compound & space group & theory & average volume per atom [Å³/atom] \\
\hline
ordered ZnSe$_{0.375}$Te$_{0.625}$ & P3m1 & Stillinger-Weber (force field) & 26.3 \\
Ni$_2$MgSc$_8$ & C2/m & r²SCAN & 21.9 \\
Ru$_2$Lu$_3$Ge$_3$ & Cmcm & r²SCAN & 18.9 \\
Pt6Ga8Ge & R-3 & r²SCAN & 16.5 \\